DFT results

At the DFT-HSE06 level, Pd4Zn2GaSn (P4/mmm, no. 123) shows a cell volume of 121.4 Å³, a number of atoms in the cell of 8 and a volume per atom of 15.17 Å³.
At the vdW-DF-cx level, KTlI2 (R-3m, no. 166) shows a cell volume (hexagonal axes) of 518.6 Å³ and a number of atoms in the cell of 12.
At the DFT-r2SCAN level, La4Rh3 (I-43d, no. 220) shows a cell volume (Z = 4) of 726.3 Å³ and a volume per atom of 25.94 Å³.
According to r²SCAN+rVV10, Ag3Sb11 (Cm, no. 8) has a cell volume (Z = 2) of 917.8 Å³.
At the rVV10 level, C22H8S6 (P-1, no. 2) shows a cell volume (Z = 2) of 860.6 Å³ and a volume per atom of 11.95 Å³.
At the DFT-PBEsol level, GaAlBi2 (P3m1, no. 156) shows a cell volume (4 atoms) of 127.5 Å³ and a volume per atom of 31.88 Å³.
According to DFT-r2SCAN, Sr2Ca3Bi2Cu4O12 (I4/mmm) has a cell volume (Z = 2) of 621.0 Å³ and a volume per atom of 13.50 Å³.
According to rVV10, praseodymium dihydride (Fm-3m, no. 225) has a cell volume (12 atoms) of 174.1 Å³.